| compound | symmetry | functional | remark | result |
|---|---|---|---|---|
| Sc16Hf15WN32 | R-3m | r²SCAN | - | total magnetic moment 0.00 μB per formula unit |
| pyrochlore Lu2V2O7 | - | HSE | - | net magnetic moment 2.00 μB/formula unit |
| Fe2HfSe4 | C2/m | r²SCAN+U+rVV10 | - | total magnetic moment 0.00 μB/formula unit |
| Gd2ZrO5 | Cmcm | r²SCAN+SOC | other calculations of this phase find no net moment | magnetic moment 13.95 μB/formula unit |
| NaAuF2 | R-3m | r²SCAN+rVV10 | - | net magnetic moment 0.00 μB per formula unit |
| LaTe3 | Cmcm | r²SCAN | - | magnetic moment 0.00 μB per formula unit |
| KLuTe2 | P-3m1 | HSE | - | total spin moment 0.00 μB per formula unit |
| Heusler Co2MnGa | Fm-3m | r²SCAN | - | magnetic moment per formula unit 4.43 μB |
| La2GdAuO6 | P-1 | r²SCAN | - | magnetic moment 0.00 μB per formula unit |
| K4IrO5 | C2 | r²SCAN | - | net moment per formula unit 1.0 μB |
| FeAlRh2O6 | P-6m2 | r²SCAN+U | - | total magnetic moment per formula unit 0.00 μB |
| Gd3Pt2AuBi3 | P3m1 | r²SCAN | - | magnetic moment per formula unit 7.00 μB |